Computed values

Within r²SCAN, LiCaN (Pnma) is found to have a phonon entropy at 50 K of 1.5 J/(mol K), a phonon entropy at 100 K of 9.6 J/(mol K), a phonon entropy at 200 K of 33.0 J/(mol K), a phonon entropy at 298 K of 54.3 J/(mol K), a phonon entropy at 600 K of 100.2 J/(mol K) and a phonon entropy at 1000 K of 137.1 J/(mol K).

Tm(OH)2Cl (Pnma) was studied in r2SCAN+rVV10, where its phonon entropy at 50 K equals 8.4 J/(mol K), its phonon entropy at 100 K equals 28.8 J/(mol K), its phonon entropy at 200 K equals 70.8 J/(mol K), its phonon entropy at 298 K equals 105.6 J/(mol K), its phonon entropy at 600 K equals 183.6 J/(mol K) and its phonon entropy at 1000 K equals 247.8 J/(mol K).

A-type Pm2O3 was studied in r²SCAN, where its phonon entropy at 50 K equals 10.5 J/(mol K), its phonon entropy at 100 K equals 34.5 J/(mol K), its phonon entropy at 200 K equals 82.5 J/(mol K), its phonon entropy at 298 K equals 120.5 J/(mol K), its phonon entropy at 600 K equals 199.5 J/(mol K) and its phonon entropy at 1000 K equals 261.0 J/(mol K).

Within r²SCAN, BaSrF2 (R-3m) is found to have a phonon entropy at 50 K of 20.4 J/(mol K), a phonon entropy at 100 K of 56.8 J/(mol K), a phonon entropy at 200 K of 112.8 J/(mol K), a phonon entropy at 298 K of 149.6 J/(mol K), a phonon entropy at 600 K of 217.6 J/(mol K) and a phonon entropy at 1000 K of 268.0 J/(mol K).